[rev-vdW-DF2] SSe₂Y₂ in R3m, rhombohedral: calculated band gap = 1.9 eV
[CHGNet 0.3.0 (machine-learned potential)] cubic AgBiBr₆Cs₂, (111) in-plane biaxial strain of +3%: volume = 38 Å³/atom
[HSE06 hybrid DFT] ZnTe in F-43m, vacancy of Zn next to a vacancy of Zn (remark: the host may rearrange around v_Zn–v_Zn(0); v_Zn–v_Zn can rearrange into a lower defect): metastable transition level above valence band (0/-1) = 0.68 eV, metastable transition level below conduction band (0/-1) = 1.56 eV
[r2SCAN+U shifted to the HSE06 gap] MnGa2O4 in Fd-3m: refractive index at long wavelengths = 1.91, electronic permittivity = 3.64, refractive index at 589 nm = 1.94, Abbe number = 33, onset of direct absorption at 1 per μm = 3.26 eV, calculated onset above band gap = 0.06 eV
[r2SCAN meta-GGA] SrRuAs2 in P4/nmm: interband ε2 (3 eV) = 9.0, interband ε2 (5 eV) = 5.7
[MN15-L] As₄BeGeSiZn in I4̄, tetragonal: calculated smallest direct gap = 1.521 eV
[r2SCAN with HSE06 band edges] MoIr on AlGaN2(0001) (remark: this method failed its lab check): electron barrier = 2.58 eV, hole barrier = 1.61 eV
[r2SCAN meta-GGA] As₂CaMn₂ in P3̄m1, trigonal, evaluated at temperature T = 600 K: lattice thermal conductivity (a) = 3.6 W/(m K), lattice thermal conductivity (b) = 3.6 W/(m K), lattice thermal conductivity (c) = 2.6 W/(m K)
[r2SCAN + SOC] Ag2ZnSiO4 in I-4, electrons (remark: The undoped crystal's own electrons and holes change the coefficient by 10 μV/K or more up to 10¹⁸ per cm³ at 900 K, and the second set's often at heavier doping and lower temperature too. Those values hang on the gap, and on giving electrons and holes the same relaxation time. r2SCAN usually makes a gap too narrow. HSE06 gives these bands a gap of 2.06 eV): Seebeck coefficient at 900 K (doping 1e+18 per cm³) = -405 μV/K, Seebeck coefficient at 900 K (doping 1e+19 per cm³) = -300 μV/K, Seebeck coefficient at 900 K (doping 1e+20 per cm³) = -129 μV/K
[r2SCAN+rVV10] Cs₂O₂Pb in P1̄, triclinic, evaluated at temperature T = 300 K: lattice thermal conductivity (a) = 0.89 W/(m K), lattice thermal conductivity (b) = 0.66 W/(m K), lattice thermal conductivity (c) = 0.62 W/(m K)
[r2SCAN+rVV10] AuBr₈Te in P1̄, triclinic: energy of formation = -0.3 eV/atom
[r2SCAN meta-GGA] C₂ILaO₆ in C2/c, monoclinic: energy above hull = 51 meV/atom, cohesive energy = 5.64 eV/atom, density = 4.22 g/cm³, formation energy with spin-orbit coupling = -1.892 eV/atom
[HSE06+D3] COSe in R3m, rhombohedral, (101̄0) in-plane biaxial strain of +4.5% (remark: without LO-TO splitting): top optical phonon = 2067 cm-1
[DFT (PBEsol)] Ga5AlAs4Sb2 in Pmm2: volume = 25 Å³/atom
[r2SCAN+rVV10] Cs₂PbSb₂Sr in Ibam, orthorhombic: energy above hull = 42 meV/atom, cohesive energy = 2.74 eV/atom, density = 4.98 g/cm³, formation energy with spin-orbit coupling = -0.694 eV/atom
[r2SCAN meta-GGA] Cd₃S₂Se in R3m, rhombohedral: energy of formation = -0.8 eV/atom